Q: What does DFT (r2SCAN) give for Lu5 O24 Y11 [P1, #1]?
A: The static dielectric constant κ is 12.8.

Q: What does r2SCAN with HSE06 band edges give for C on O's site in Mg2Pt3O8 [C2/m] (site 4i at 0.1 0 0.36) (remark: further charges may be stable)?
A: The luminescence band width at room temperature for capture of a hole by the defect with charge -1 is 0.47 eV.

Q: What does r2SCAN+DMFT at 600 K with a fixed double counting give for Be2 Co3 V1 [Cmcm, #63] (double counting: fixed, bands: r2scan, kelvin: 600)?
A: The proportion of states on the magnetic ions at the poorer edge of the DMFT band gap, defined as 0 if the gap is absent or set by a broad band is 0.00 %.

Task: estimate the DFT (r2SCAN) result for Ba2 In3 Pt4 [Cmce, #64].
Answer: computed bandgap energy 0.00 eV

Task: estimate the DFT (r2SCAN) result for eta-carbide-type Zr<sub>4</sub>Pt<sub>2</sub>O.
Answer: oxygen electric field gradient (V<sub>zz</sub>) 0.30 ×10²¹ V/m², η<sub>Q</sub>(O) 0.00, O quadrupolar coupling constant C<sub>Q</sub> (absolute value) 0.188 MHz and highest NQR transition frequency for O 0.056 MHz

Q: What does DFT (r2SCAN) give for YScRuPt [P4mm]?
A: The worst-axis ρ<sub>0λ</sub> is 28.9 ×10⁻¹⁶ Ω m².

Task: estimate the r2SCAN + spin-orbit coupling result for Au2 La4 O9 [Pbcn, #60].
Answer: hole-band spin splitting 0.00 meV, valence-band spin-splitting strength α<sub>v</sub> 0.00 eV Å, spin-orbit-induced spin splitting in the conduction band 0.00 meV and conduction band spin splitting parameter α<sub>c</sub> 0.00 eV Å

Q: What does r2SCAN+U give for Co1 Mg14 Mn1 O16 [P4/mmm, #123]?
A: The phonon cutoff frequency is 692 cm⁻¹, the highest long-wavelength LO phonon frequency ω<sub>LO</sub> is 683 cm⁻¹, the average phonon frequency is 384 cm⁻¹, the θ<sub>D</sub> (from mean phonon frequency) is 736 K, the maximum phonon gap is 0 cm⁻¹ and the zero-point energy (ZPE) is 71.4 meV atom⁻¹.

Task: estimate the DFT (r2SCAN) result for Zr5CoZn4 [P4/mmm].
Answer: absorptive part ε<sub>2</sub> of the interband dielectric function averaged from 800 to 2500 nm 33

Q: What does r2SCAN and HSE06 give for Na1 O6 Os1 Pr2 [P2<sub>1</sub>/c, #14]?
A: The strongest IR peak position is 390 cm⁻¹, the integrated molar absorption coefficient of the strongest IR band is 1116 km/mol, the total infrared intensity is 8391 km/mol and the frequency of the highest polar LO mode is 685 cm⁻¹.

Q: What does DFT (r2SCAN) give for La2MgPd3Al4 [P-4m2]?
A: The volume-normalized absorption cross section of a small nanosphere in water (400–700 nm) is 27 μm²/μm³ and the volume-normalized absorption cross section of a small nanosphere in water (700–1350 nm) is 5.7 μm²/μm³.

Q: What does PET-OMat-S (machine-learned potential) give for As1 Ga1 S4 [I-4, #82]?
A: The ΔH<sub>f</sub> is -0.25 eV/atom.